DFT results

* Ca4Al6O13 in I-43m: DFT (PBEsol) volume of the conventional unit cell (46 atoms) 679.9 Å³
* Ti6Si2S in P-62m: r2SCAN meta-GGA volume of the conventional unit cell (9 atoms) 135.6 Å³, volume per atom 15.07 Å³
* Al$_3$As$_3$BSb in No. 38: r2SCAN meta-GGA volume of the conventional unit cell (16 atoms) 350.0 Å³
* Cd2ZnS3 in Pmn21: r2SCAN meta-GGA volume of the conventional unit cell (12 atoms) 279.3 Å³
* rock-salt InSb: SevenNet-l3i5 (machine-learned potential) volume of the conventional unit cell (8 atoms) 231.9 Å³
* MoTa$_4$ in No. 87: PET-OMat-S (machine-learned potential) volume of the conventional unit cell 177.4 Å³, number of formula units Z 2
* B4P3As in P3m1: PET-OMat-S (machine-learned potential) volume of the conventional unit cell 98.52 Å³, number of formula units Z 1
* CoNbSi in No. 62: r2SCAN meta-GGA volume of the conventional unit cell 158.1 Å³, number of formula units Z 4
* Al$_3$Au$_2$Hf$_2$RhZr in No. 38: MACE-MPA-0 (machine-learned potential) volume of the conventional unit cell 326.1 Å³, number of atoms in the cell 18, volume per atom 18.12 Å³
* Bi$_6$IO$_{12}$ in No. 148: r2SCAN+rVV10 volume of the conventional unit cell (hexagonal axes) 888.6 Å³, number of formula units Z 3
* CSn$_2$ in No. 225: DFT (PBEsol) volume of the conventional unit cell (Z = 4) 244.6 Å³
* MgO in F-43m: BLYP volume of the conventional unit cell (8 atoms) 99.18 Å³, volume per atom 12.40 Å³
* Cl$_4$K$_2$Pt in No. 123: r2SCAN meta-GGA volume of the conventional unit cell (7 atoms) 204.0 Å³
* PdPt$_2$Te$_6$ in No. 148: DFT-LDA volume of the conventional unit cell (hexagonal axes) 641.7 Å³, number of atoms in the cell 27, volume per atom 23.77 Å³
* Pd$_4$ZnZr$_5$ in No. 123: r2SCAN meta-GGA volume of the conventional unit cell (Z = 1) 185.1 Å³
* La$_3$N$_6$PaSr$_2$ in No. 12: r2SCAN meta-GGA volume of the conventional unit cell (Z = 2) 433.2 Å³
* B$_5$P$_6$Sc in No. 38: PBE+D3(BJ) volume of the conventional unit cell 372.7 Å³, number of formula units Z 2
* BaCaF$_2$ in No. 12: r2SCAN meta-GGA volume of the conventional unit cell 210.5 Å³, number of formula units Z 2, volume per atom 26.31 Å³
* GeO2 in Fm-3m: DFT-LDA volume of the conventional unit cell (Z = 4) 105.8 Å³
* MoLi7 in Fm-3m: DFT (PBE) (remark: doubtful: the cell isn't fully relaxed) volume of the conventional unit cell 570.2 Å³, number of atoms in the cell 32
* CdSe$_3$Te$_3$Zn$_5$ in No. 156: Stillinger-Weber (force field) volume of the conventional unit cell 315.3 Å³, number of atoms in the cell 12
* LiCd2GaS4 in I-4: HSE06 hybrid DFT volume of the conventional unit cell (16 atoms) 361.2 Å³
* Cu$_3$O$_8$V$_3$ in No. 166: PBE+U volume of the conventional unit cell (hexagonal axes) 457.4 Å³, number of formula units Z 3, volume per atom 10.89 Å³
* N$_4$Nb$_3$Ta in No. 42: DFT (PBEsol) volume of the conventional unit cell 340.7 Å³, number of atoms in the cell 32
* cubic CuLaO$_3$: r2SCAN+U volume of the conventional unit cell (5 atoms) 56.85 Å³
* IrNiCuAl3 in P4mm: PET-OMat-S (machine-learned potential) volume of the conventional unit cell (6 atoms) 78.10 Å³, volume per atom 13.02 Å³
* Cd3MgSe3Te in P3m1: r2SCAN meta-GGA volume of the conventional unit cell 239.7 Å³, number of formula units Z 1
* Al$_3$W in No. 123: OFR2 volume of the conventional unit cell (4 atoms) 61.78 Å³, volume per atom 15.45 Å³
* 2H-NbSe2 in P63/mmc: r2SCAN+rVV10 volume of the conventional unit cell (6 atoms) 134.0 Å³, volume per atom 22.33 Å³
* Rh$_4$Sn$_6$Sr in No. 121: r2SCAN meta-GGA volume of the conventional unit cell (Z = 2) 474.8 Å³, volume per atom 21.58 Å³
* CeZr4S8 in R-3m: r2SCAN meta-GGA volume of the conventional unit cell (hexagonal axes) 924.3 Å³, number of atoms in the cell 39
* LiMg$_5$ in No. 189: DFT (PBEsol) volume of the conventional unit cell 131.2 Å³, number of atoms in the cell 6, volume per atom 21.87 Å³